Q: What does r2SCAN+rVV10 give for the (11-23) surface plane of Al<sub>2</sub>Mg<sub>3</sub>S<sub>6</sub> (R3)?
A: The surface formation energy is 0.70 J m⁻².

Q: What does r2SCAN give for Sn<sub>2</sub>RuY<sub>2</sub> (C2/m)?
A: The mean atomic volume is 24.2 A^3/atom.

Q: What does r2SCAN give for PdIrMo<sub>2</sub> (Pmm2)?
A: The electric field gradient V<sub>zz</sub> at Pd is 3.57 ×10²¹ V/m², the absolute value of eQV_zz/h at the palladium nucleus is 57.0 MHz and the highest pure quadrupole resonance frequency of palladium is 17.1 MHz.

Task: estimate the r2SCAN+rVV10 result for InP(100) deposited on MgSiAs<sub>2</sub>(001), coincidence cell 2.
Answer: shortest cross-interface distance d<sub>min</sub> 2.27 Å

Task: estimate the r2SCAN result for InGaZr2Te2 (P-4m2).
Answer: bulk modulus B<sub>0</sub> 88 GPa

Q: What does r2SCAN give for Ga<sub>8</sub>Ir<sub>4</sub>B (I4<sub>1</sub>/acd)?
A: The reflectance at 450 nm is 47 %, the reflectance at 550 nm is 48 %, the reflectance at 633 nm is 47 % and the reflectance at 650 nm is 47 %.

Q: What does r2SCAN give for Y3AmS6 (P21/m)?
A: The magnetic moment is 0.60 μB per atom.

Task: estimate the r2SCAN+U result for Er<sub>2</sub>CoS<sub>2</sub>O<sub>14</sub>Te<sub>2</sub> (P-1).
Answer: m<sub>e</sub>* at 2° from a 38 m_e

Q: What does PBEsol give for Pt<sub>3</sub>Fe<sub>5</sub> (Cmmm)?
A: The spin-resolved e-ph coupling parameter λ (minority spin) is 0.99 and the transport EPC parameter in the minority spin channel is 0.98.

Q: What does r2SCAN give for AgAu3 (P63/mmc)?
A: The nearest-neighbour spacing d(Au–Au) is 2.88 Å and the shortest Ag–Au bond length is 2.89 Å.

Q: What does HSE06 give for the (11-1) surface plane of Ni<sub>3</sub>Mo<sub>2</sub>O<sub>11</sub>Te (C2/m) (O termination above NiO, O and NiO<sub>2</sub>, from the bulk band edges)?
A: The CBM depth below vacuum is 3.72 eV.

Task: estimate the r2SCAN result for ZnCu<sub>2</sub>RuY<sub>4</sub> (R-3m).
Answer: ΔH<sub>f</sub> -0.31 eV per atom